compound, theory, remark, result
"melt-quenched amorphous S-Ge (18 at.% Ge, balance S)", r²SCAN+rVV10, a learned potential made the glass, "constant-volume specific heat (harmonic approximation, 100 K) 0.319 kJ/(kg K); constant-volume specific heat (harmonic approximation, 150 K) 0.418 kJ/(kg K); constant-volume specific heat (harmonic approximation, 200 K) 0.484 kJ/(kg K); constant-volume specific heat (harmonic approximation, 250 K) 0.526 kJ/(kg K); constant-volume specific heat (harmonic approximation, 300 K) 0.554 kJ/(kg K); constant-volume specific heat (harmonic approximation, 400 K) 0.585 kJ/(kg K)"
monoclinic InTaO₄(110) on a tetragonal CuAlS₂(110) substrate, r²SCAN+rVV10 with HSE06 band edges, -, ΔE_v (InTaO₄ relative to CuAlS₂) -3.42 eV; ΔE_c (InTaO₄ relative to CuAlS₂) -1.20 eV